DFT results

| formula | space group | functional | result |
|---|---|---|---|
| rhombohedral BaLa<sub>2</sub>Pt | R-3m | vdW-DF-cx | unit-cell volume (hexagonal axes, Z = 3) 441.3 Å³ |
| 4H-SnS<sub>2</sub> | - | PET-OMat-S+D3(BJ) (machine-learned potential) | unit-cell volume (6 atoms) 136.0 Å³ |
| monoclinic GaAl<sub>4</sub>As<sub>5</sub> | Cm | GFN1-xTB (tight binding) | unit-cell volume 442.8 Å³; number of formula units Z 2; volume per atom 22.14 Å³ |
| Y3Si | Pm-3m | LDA | unit-cell volume (4 atoms) 92.86 Å³ |
| Ti2VO4 | P4122 | r2SCAN+U | unit-cell volume (Z = 4) 317.0 Å³ |
| trigonal BaSi<sub>2</sub> | P-3m1 | r2SCAN | unit-cell volume (Z = 1) 76.67 Å³ |
| Cr3MnGa2 | P4mm | vdW-DF2 | unit-cell volume 78.49 Å³; number of formula units Z 1 |
| TiSnPtS4Se2 | Cm | r2SCAN+D3(BJ) | unit-cell volume 380.8 Å³; number of atoms in the cell 18; volume per atom 21.16 Å³ |